Calculated properties

At the DFT-r2SCAN level, ZnBeS<sub>2</sub> (space group Cm, no. 8) (T = 300 K) shows a median free path ℓ of the phonons that carry heat of 210 nm, a thermal-conductivity-weighted median phonon group velocity of 3.4 km/s and a median phonon lifetime (heat-carrying modes) of 58 ps.
At the DD-RSH-CAM level, a native yttrium interstitial in rhombohedral yttrium oxyfluoride (space group R-3m, no. 166) shows a zero-phonon line energy E<sub>ZPL</sub> for capture of a hole by the defect with charge +2 of 5.66 eV, a relaxation energy E<sub>rel</sub> (hole capture, initial charge +2) of 1.11 eV, an average phonon energy for hole capture in charge state +2 of 61 meV, a Huang–Rhys factor S (lower bound, hole capture, q = +2) of 18.1, a classical barrier ΔE<sub>b</sub> for non-radiative hole capture in the +2 charge state of 4.66 eV and a luminescence peak if a centre of charge +2 captures a hole radiatively of 4.55 eV.
According to DFT-PBEsol, MgPbSSe (space group P-6m2, no. 187) (under biaxial strain of +0.8% in the (0001) plane) has a (0001) out-of-plane strain of -0.479 %.
According to r²SCAN+rVV10, indium oxychloride (InOCl) (space group Pmmn, no. 59) has a square root of the per-axis mean-square displacement (MSD) of In at 0 K of 0.035 Å, a square root of the per-axis mean-square displacement (MSD) of O at 0 K of 0.055 Å and a square root of the per-axis mean-square displacement (MSD) of Cl at 0 K of 0.062 Å.
At the PET-OMat-S (machine-learned potential) level, Fe<sub>2</sub>CrCSn (space group P4/mmm, no. 123) (uniaxial strain ∥ [001]: +1.5%) shows a strain energy E<sub>s</sub> of 2.208 meV atom⁻¹ and a longitudinal stress in uniaxial tension (+) or compression (−) of 3.936 GPa.
According to DFT-r2SCAN, Li<sub>3</sub>Hg<sub>2</sub>PtO<sub>6</sub> (space group C2/m, no. 12) has a ΔH<sub>f</sub> of -1.0 eV/atom.
At the DFT (LDA) level, the (010) surface of Y3Sc7 (space group C2/m) (7.0 Å film) (remark: doubtful: it includes the strain energy of another functional's geometry) shows a surface energy per unit area of 1.2 J/m2.
At the DFT-r2SCAN level, cubic SrVO3 (space group Pm-3m) shows a calculated VBM–CBM gap of 0.0 eV.